Computed values

formula  symmetry  method  VB spin splitting [meV]  valence-band spin-splitting coefficient α [eV Å]  conduction-band spin splitting [meV]  k-linear conduction-band spin-splitting coefficient [eV Å]
Na2Ru(NO)(NO2)4(OH)·2H2O  No. 12  r2SCAN + SOC  0.00  0.00  0.00  0.00
potassium palladium rhodium oxide (K3PdRh3O8)  No. 166  r2SCAN + SOC  0.00  0.00  0.00  0.00
Ba2ZnGeO  No. 11  r2SCAN + SOC  0.00  0.00  0.00  0.00
Na2Mg5(PO4)4  P-1  r2SCAN + SOC  0.00  0.00  0.00  0.00